Task: estimate the r²SCAN with HSE06 band edges result for N on O's site in CdO (Fm-3m) (in the growth that favours it most).
Answer: formation energy at the VBM for charge state 0 3.20 eV and formation energy at the VBM for charge state -1 4.53 eV

Q: What does r²SCAN+rVV10 with HSE06 band edges give for a tungsten-on-molybdenum antisite (W_Mo) in ordered W0.5Mo0.5S2 (P-6m2, #187) (growth conditions giving the lowest defect formation energy)?
A: The formation energy at the VBM for charge state 0 is 0.03 eV.

Q: What does r²SCAN with HSE06 band edges give for C on N's site in Ca2GeSiN4 (I-4) (in equilibrium with the phases into which the crystal would decompose)?
A: The formation energy at the VBM for charge state +3 is 1.05 eV, the formation energy at the VBM for charge state +2 is 1.92 eV, the formation energy at the VBM for charge state 0 is 3.89 eV and the formation energy at the VBM for charge state -1 is 5.79 eV.

Q: What does r²SCAN with HSE06 band edges give for the arsenic interstitial (As_i) in polar orthorhombic ZrO2 (growth conditions giving the lowest defect formation energy) (remark: further charges may be stable)?
A: The formation energy at the VBM for charge state +5 is -6.52 eV, the formation energy at the VBM for charge state +4 is -3.59 eV, the formation energy at the VBM for charge state +1 is 3.74 eV, the formation energy at the VBM for charge state 0 is 7.74 eV, the formation energy at the VBM for charge state -1 is 11.10 eV and the formation energy at the VBM for charge state -2 is 14.98 eV.

Task: estimate the r²SCAN+rVV10 with HSE06 band edges result for Ga on Hg's site in HgGa4As4Se (R3m) (in the growth that favours it most).
Answer: formation energy at the VBM for charge state +1 -0.53 eV and formation energy at the VBM for charge state 0 0.45 eV

Task: estimate the r²SCAN with HSE06 band edges result for In on Cd's site in Na14Cd2O9 (P-3) (in the growth that favours it most).
Answer: formation energy at the VBM for charge state +1 -1.97 eV and formation energy at the VBM for charge state 0 0.82 eV

Q: What does r²SCAN with HSE06 band edges give for Er on Cd's site in CdZn3Se4 (P-43m) (in the growth that favours it most)?
A: The formation energy at the VBM for charge state +1 is -0.26 eV and the formation energy at the VBM for charge state 0 is 1.82 eV.

Q: What does r²SCAN+rVV10 with HSE06 band edges give for a mercury-on-tellurium antisite (Hg_Te) in Hg2BeTe3 (Cmc21, #36) (4a site (0, 0.37, 0.84), most favorable growth conditions for the defect) (remark: further charges may be stable)?
A: The formation energy at the VBM for charge state +2 is 0.82 eV, the formation energy at the VBM for charge state +1 is 1.41 eV, the formation energy at the VBM for charge state 0 is 1.61 eV, the formation energy at the VBM for charge state -1 is 2.57 eV and the formation energy at the VBM for charge state -2 is 3.49 eV.

Task: estimate the r²SCAN with HSE06 band edges result for indium at the silicon position (In_Si) in hexagonal MoSi2 (growth conditions giving the lowest defect formation energy).
Answer: formation energy at the VBM for charge state 0 1.52 eV and formation energy at the VBM for charge state -1 1.53 eV

Task: estimate the r²SCAN+rVV10 with HSE06 band edges result for fluorine at the oxygen position (F_O) in C28H20Br2HgN8O2 (P-1, #2) (assuming phase equilibrium with the bulk decomposition products) (remark: further charges may be stable).
Answer: formation energy at the VBM for charge state +1 1.16 eV, formation energy at the VBM for charge state 0 2.01 eV and formation energy at the VBM for charge state -1 5.16 eV

Task: estimate the r²SCAN with HSE06 band edges result for nitrogen at the oxygen position (N_O) in BaMoO3(SeO3) (P21/c, #14) (Wyckoff position 4e (0.06, 0.02, 0.23), at the chemical potential limit most favorable to the defect) (remark: further charges may be stable).
Answer: formation energy at the VBM for charge state +3 0.24 eV, formation energy at the VBM for charge state +2 1.37 eV, formation energy at the VBM for charge state +1 2.42 eV, formation energy at the VBM for charge state 0 4.39 eV and formation energy at the VBM for charge state -1 6.36 eV

Q: What does r²SCAN with HSE06 band edges give for carbon at the oxygen position (C_O) in Sc2TeO6 (P42/mnm, #136) (4f (0.29, 0.29, 0), growth limit minimizing the defect's ΔHf) (remark: further charges may be stable)?
A: The formation energy at the VBM for charge state -2 is 12.91 eV.

Q: What does r²SCAN with HSE06 band edges give for the oxygen self-interstitial (O_i) in Mg2CdO3 (P-3m1, #164) (growth conditions giving the lowest defect formation energy)?
A: The formation energy at the VBM for charge state 0 is 2.86 eV, the formation energy at the VBM for charge state -1 is 7.18 eV and the formation energy at the VBM for charge state -2 is 10.66 eV.

Task: estimate the r²SCAN+rVV10 with HSE06 band edges result for the nitrogen vacancy (V_N) in ThNI (P4/nmm, #129) (growth conditions giving the lowest defect formation energy) (remark: further charges may be stable).
Answer: formation energy at the VBM for charge state +3 -5.67 eV, formation energy at the VBM for charge state +2 -4.60 eV and formation energy at the VBM for charge state +1 -2.59 eV

Task: estimate the r²SCAN with HSE06 band edges result for the nitrogen self-interstitial (N_i) in Li3AlN2 (Ia-3, #206) (growth conditions giving the lowest defect formation energy).
Answer: formation energy at the VBM for charge state +3 2.45 eV, formation energy at the VBM for charge state +2 2.06 eV, formation energy at the VBM for charge state +1 2.69 eV, formation energy at the VBM for charge state 0 4.28 eV, formation energy at the VBM for charge state -1 7.07 eV and formation energy at the VBM for charge state -2 12.09 eV

Q: What does r²SCAN with HSE06 band edges give for the germanium vacancy (V_Ge) in Al2GeSe (I-42d, #122) (growth conditions giving the lowest defect formation energy) (remark: further charges may be stable)?
A: The formation energy at the VBM for charge state +2 is 1.98 eV, the formation energy at the VBM for charge state +1 is 2.43 eV, the formation energy at the VBM for charge state 0 is 2.66 eV, the formation energy at the VBM for charge state -1 is 3.81 eV, the formation energy at the VBM for charge state -2 is 4.88 eV and the formation energy at the VBM for charge state -3 is 7.09 eV.

Task: estimate the r²SCAN with HSE06 band edges result for N on O's site in InAlO3 (P63/mmc) (site 4f at 1/3 2/3 0.09, in the growth that favours it most).
Answer: formation energy at the VBM for charge state +2 1.27 eV, formation energy at the VBM for charge state 0 3.28 eV and formation energy at the VBM for charge state -1 5.20 eV

Task: estimate the r²SCAN with HSE06 band edges result for nitrogen at the bismuth position (N_Bi) in Ti2Ni2AlBi (I-42d, #122) (growth conditions giving the lowest defect formation energy).
Answer: formation energy at the VBM for charge state 0 6.38 eV, formation energy at the VBM for charge state -1 6.79 eV, formation energy at the VBM for charge state -2 7.46 eV, formation energy at the VBM for charge state -3 8.27 eV and formation energy at the VBM for charge state -4 9.12 eV

Q: What does r²SCAN+rVV10 with HSE06 band edges give for a germanium-on-sulfur antisite (Ge_S) in PdGeS3 (C2/m, #12) (4i site, fractional coordinates 0.42, 0, 0.71, growth regime where this defect forms most readily) (remark: further charges may be stable)?
A: The formation energy at the VBM for charge state +2 is 1.10 eV, the formation energy at the VBM for charge state +1 is 1.72 eV, the formation energy at the VBM for charge state 0 is 2.42 eV, the formation energy at the VBM for charge state -1 is 4.07 eV and the formation energy at the VBM for charge state -2 is 5.96 eV.

Task: estimate the r²SCAN+rVV10 with HSE06 band edges result for tellurium at the antimony position (Te_Sb) in Sr2MgSb2 (Cmc21, #36) (4a site (0, 0.44, 0.79), most favorable growth conditions for the defect).
Answer: formation energy at the VBM for charge state +1 -0.31 eV and formation energy at the VBM for charge state 0 1.03 eV

Q: What does r²SCAN with HSE06 band edges give for lanthanum at the mercury position (La_Hg) in Ag2HgGeS4 (Pc, #7) (growth conditions giving the lowest defect formation energy)?
A: The formation energy at the VBM for charge state +1 is 0.15 eV, the formation energy at the VBM for charge state 0 is 1.67 eV and the formation energy at the VBM for charge state -1 is 3.48 eV.

Q: What does r²SCAN with HSE06 band edges give for the hydrogen interstitial (H_i) in Na8GeAs4 (Fd-3m, #227) (growth conditions giving the lowest defect formation energy) (remark: further charges may be stable)?
A: The formation energy at the VBM for charge state +1 is 0.50 eV and the formation energy at the VBM for charge state -1 is 1.87 eV.

Task: estimate the r²SCAN with HSE06 band edges result for aluminum at the silicon position (Al_Si) in ordered ZnSiAs1.5P0.5 (C2, #5) (growth conditions giving the lowest defect formation energy).
Answer: formation energy at the VBM for charge state 0 0.73 eV and formation energy at the VBM for charge state -1 0.76 eV

Q: What does r²SCAN with HSE06 band edges give for arsenic at the selenium position (As_Se) in RuMo2Se4 (P-1, #2) (2i site, fractional coordinates 0.12, 0.28, 0.88, growth regime where this defect forms most readily)?
A: The formation energy at the VBM for charge state 0 is 0.96 eV and the formation energy at the VBM for charge state -1 is 1.12 eV.

Q: What does r²SCAN with HSE06 band edges give for nitrogen at the oxygen position (N_O) in Sr3Ga3SbSi2O14 (P321, #150) (6g site at (0.09, 0.22, 0.77), under growth conditions most favorable to the defect)?
A: The formation energy at the VBM for charge state +2 is 0.02 eV, the formation energy at the VBM for charge state 0 is 3.12 eV and the formation energy at the VBM for charge state -1 is 5.82 eV.

Task: estimate the r²SCAN with HSE06 band edges result for Cd on S's site in Cd4OS3 (Pmn21) (site 2a at 0 0.15 0.61, in the growth that favours it most) (remark: further charges may be stable).
Answer: formation energy at the VBM for charge state +2 -1.43 eV

Task: estimate the r²SCAN+rVV10 with HSE06 band edges result for tin at the tellurium position (Sn_Te) in beta-TeO2 (growth conditions giving the lowest defect formation energy) (remark: further charges may be stable).
Answer: formation energy at the VBM for charge state 0 2.01 eV, formation energy at the VBM for charge state -1 4.32 eV and formation energy at the VBM for charge state -2 6.62 eV

Task: estimate the r²SCAN with HSE06 band edges result for Li on Zn's site in CuZn3InS5 (P1) (site 1a at 0.99 0.4 0.79, in the growth that favours it most).
Answer: formation energy at the VBM for charge state 0 0.92 eV and formation energy at the VBM for charge state -1 1.06 eV

Task: estimate the r²SCAN+rVV10 with HSE06 band edges result for carbon at the oxygen position (C_O) in Bi3O2S3 (I4/mmm, #139) (growth conditions giving the lowest defect formation energy) (remark: further charges may be stable).
Answer: formation energy at the VBM for charge state +2 3.78 eV and formation energy at the VBM for charge state -2 6.60 eV

Task: estimate the r²SCAN with HSE06 band edges result for Co on Lu's site in Lu2Ge2O7 (P-1) (site 2i at 0.23 0.45 0.24, in the growth that favours it most) (remark: further charges may be stable).
Answer: formation energy at the VBM for charge state +1 0.70 eV, formation energy at the VBM for charge state 0 1.26 eV, formation energy at the VBM for charge state -1 3.50 eV and formation energy at the VBM for charge state -2 8.67 eV

Q: What does r²SCAN+rVV10 with HSE06 band edges give for N on Se's site in Cd2ZnTe2Se (Cmc21) (in the growth that favours it most)?
A: The formation energy at the VBM for charge state 0 is 2.80 eV and the formation energy at the VBM for charge state -1 is 2.86 eV.

Q: What does r²SCAN+rVV10 with HSE06 band edges give for Al on Zn's site in AgZnGaTe3 (Cm) (in the growth that favours it most)?
A: The formation energy at the VBM for charge state +1 is -0.01 eV and the formation energy at the VBM for charge state 0 is 0.95 eV.